r²SCAN with HSE06 band edges run on KSnO(PO4) [Pna21], interstitial Sn, in the growth that favours it most (remark: further charges may be stable) finished: defect formation energy at mid-gap = 0.48 eV
r²SCAN run on WMn4Pb4 [C2/m] finished: K0 = 49 GPa
r²SCAN run on Na2LiB5P2O14 [P21/m] finished: E_above_hull = 0.0 meV atom⁻¹, crystal binding energy relative to isolated atoms = 5.92 eV/atom, density = 2.30 g cm⁻³; vs experiment: Na2LiB5P2O14 (monoclinic): density = 2.309 g/cm³ (single crystal, from X-ray cell)
r²SCAN run on Li2SiO3 (dilithium metasilicate) [No. 36] finished: highest polar longitudinal optical phonon frequency = 1147 cm⁻¹